compound & space group & system & functional & d$_{max}$ from Ag to its first coordination shell [Å] & strain component in the direction normal to (001) [%] \\
\hline
Pt6Ag2Zn & Fmmm & +3.6% biaxial strain in the (001) plane & r2SCAN & 2.885 & -5.015 \\
Y$_{2}$CuAgSe$_{4}$ & Pm & +2.4% (001) biaxial strain & r2SCAN & 2.704 & -1.907 \\